| Compound | Space group | Method | Result |
|---|---|---|---|
| C1 N1 | Pnnm | DFT (r2SCAN) | volume of the conventional unit cell (8 atoms) 49.20 Å³ |
| CaMoN3 | C2/m | DFT (r2SCAN) | volume of the conventional unit cell 279.2 Å³; number of formula units Z 4 |
| As4 Ga5 P1 | I$\bar{4}$m2 | MS1 | volume of the conventional unit cell 449.6 Å³; number of formula units Z 2; volume per atom 22.48 Å³ |
| In1 Pd6 Sb1 | P$\bar{6}$m2 | MS1 | volume of the conventional unit cell 126.2 Å³; number of atoms in the cell 8; volume per atom 15.78 Å³ |